FeNi12Sb3 [P4/mmm] / r²SCAN + spin-orbit coupling / magnetic polarization J (spin only) 0.37 T
orthorhombic Mg3Cr2O8 [C2221] / r²SCAN + spin-orbit coupling / magnetic polarization J (spin only) 0.16 T
tetragonal Co2Zn [I4/mmm] / r²SCAN + spin-orbit coupling / magnetic polarization J (spin only) 1.09 T
tetragonal CaTaWO6 [P42nm] / r²SCAN + spin-orbit coupling / magnetic polarization J (spin only) 0.10 T
tetragonal CaEuH2Br2 [P4mm] / r²SCAN + spin-orbit coupling / magnetic polarization J (spin only) 0.67 T
tetragonal CoPd2Au [P4/mmm] / r²SCAN + spin-orbit coupling / magnetic polarization J (spin only) 0.52 T
tetragonal Co2NiRh [I4/mmm] / r²SCAN + spin-orbit coupling / magnetic polarization J (spin only) 1.43 T
monoclinic FeZn13 [C2/m] / r²SCAN + spin-orbit coupling / magnetic polarization J (spin only) 0.08 T